DFT results

RbNiO2 (C2/m) was studied in r2SCAN+U, where its cell volume equals 103.6 Å³, its number of formula units Z equals 2 and its volume per atom equals 12.95 Å³.